First-principles data

| formula | symmetry | theory | field gradient Vzz (Ag) [×10²¹ V/m²] | field gradient's asymmetry (Ag) | field gradient Vzz (Po) [×10²¹ V/m²] | field gradient's asymmetry (Po) |
|---|---|---|---|---|---|---|
| FrNaAg2Po2 | P-3m1 | r2SCAN+rVV10 | 4.05 | 0.00 | -24.8 | 0.00 |